Calculations on ThPu2O6 (P-3m1) with DFT-r2SCAN yield a calculated minimum direct band gap of 1.16 eV. Calculations on CsLi2AcBi2 (P-3m1) with DFT-HSE06 yield a calculated minimum direct band gap of 1.22 eV, a calculated electronic band gap E$_{g}$ with SOC included of 0.51 eV and a calculated min. direct gap (incl. SOC) of 0.58 eV.